Computed values

At the r2SCAN+rVV10 level, Cu$_{2}$Al$_{2}$Te$_{3}$Se in #5 shows a cell volume (16 atoms) of 408.8 Å³. At the PET-MAD-S 1.6 (machine-learned potential) level, NbSi$_{5}$C$_{6}$ in #115 shows a volume of the unit cell of 131.6 Å³, a number of atoms in the cell of 12 and a volume per atom of 10.97 Å³. According to r²SCAN, aluminum arsenate in #20 has a unit cell volume of 364.2 Å³ and a number of formula units Z of 4. At the CAM-B3LYP level, Cu2GaSbSe4 in I-42m shows a unit-cell volume of 400.4 Å³ and a number of atoms in the cell of 16. According to r²SCAN, Sc$_{5}$Ag$_{4}$Cd in #123 has a unit-cell volume (Z = 1) of 203.2 Å³. According to r²SCAN, SrAuGaSe$_{3}$ in #103 has a unit cell volume of 1226 Å³, a number of atoms in the cell of 48 and a volume per atom of 25.54 Å³. At the vdW-DF-C09 level, tetradymite-type Sb$_{2}$SeTe$_{2}$ shows a volume of the unit cell (hexagonal axes) of 463.8 Å³ and a number of atoms in the cell of 15. At the r2SCAN-L level, Ba$_{4}$Hf$_{3}$PbO$_{12}$ in #123 shows a volume of the conventional unit cell of 296.1 Å³ and a number of formula units Z of 1.